Calculated properties

formula & space group & case & method & result \\
\hline
intermetallic Ca$_2$Mg$_3$Cu & P6$_3$/mmc & - & DFT (r2SCAN) & energy above hull 56 meV/atom; cohesive energy 2.27 eV/atom; states at Fermi level 0.65 per eV per atom; unenhanced Sommerfeld coefficient 9.18 mJ/(mol K²); density 2.40 g/cm³ \\
intermetallic Fe$_3$Al$_4$ & I4/mmm & - & PBEsol+DMFT & electronic heat capacity coefficient γ 151.48 mJ/(mol K²) \\
lutetium tungsten nitride LuWN$_3$ & P2$_1$/m & - & DFT-PBEsol & lowest optical phonon at the zone centre (negative if imaginary) 81.77 cm⁻¹; mean linear thermal expansion coefficient at 300 K 8.356 10⁻⁶/K; mean Grüneisen parameter at 300 K 0.778; heat capacity at constant pressure at 300 K 92.35 J/(mol K); entropy at 298.15 K 105.30 J/(mol K) \\
TaBO4 & I41/amd & - & a learned potential, quasi-harmonic to first order, at constant pressure, without any electrons' part, on a structure that the potential relaxed and DFT didn't & heat capacity at constant pressure at 300 K by a learned potential 88.2 J/(mol K) \\
iron aluminum silicide Fe$_2$AlSi & P4/mmm & biaxially strained by -2.4% in the (100) plane & PBEsol+DMFT & electronic heat capacity coefficient γ 10.296 mJ/(mol K²) \\
Nb4NiBi2 & I4/mcm & - & DFT (r2SCAN) & energy above hull 28 meV/atom; cohesive energy 5.07 eV/atom; states at Fermi level 0.88 per eV per atom; unenhanced Sommerfeld coefficient 14.56 mJ/(mol K²); density 10.12 g/cm³; formation energy with spin-orbit coupling -0.058 eV/atom \\
Zr5Ir6Zn & Immm & - & DFT (r2SCAN) & energy above hull 79 meV/atom; cohesive energy 6.88 eV/atom; states at Fermi level 0.58 per eV per atom; unenhanced Sommerfeld coefficient 16.4 mJ/(mol K²); density 13.61 g/cm³; formation energy with spin-orbit coupling -0.811 eV/atom \\
intermetallic TiMnCoSn & F-43m & - & PBEsol+DMFT & electronic heat capacity coefficient γ 1.500 mJ/(mol K²) \\
Pd$_2$Sn with 2/16 substitution of Pd atoms by Ni and 4/8 substitution of Sn atoms by Al & - & - & DFT (r2SCAN) & volume change on forming from the elements -9.61 %; heat of formation -0.642 eV/atom; energy above competing phases 0.027 eV/atom \\
intermetallic MgAg$_6$In & Amm2 & - & DFT (r2SCAN) & energy above hull 7 meV/atom; cohesive energy 2.75 eV/atom; states at Fermi level 0.30 per eV per atom; unenhanced Sommerfeld coefficient 5.76 mJ/(mol K²); density 9.13 g/cm³ \\
intermetallic NiAu & - & (001) surface slab, roughly 14 Å in thickness, outermost Au sites occupied by Cu & PBEsol+DMFT & electronic heat capacity coefficient γ 15.454 mJ/(mol K²) \\
Mn3Al9Ge & P63/mmc & - & DFT (r2SCAN) & energy above hull 33 meV/atom; cohesive energy 3.70 eV/atom; states at Fermi level 0.50 per eV per atom; unenhanced Sommerfeld coefficient 15.2 mJ/(mol K²); density 4.18 g/cm³ \\